Computed values

r2SCAN gives a (112)-oriented Si2SmTc2 surface (I4/mmm, #139) a surface energy per unit area of 1.80 J m⁻².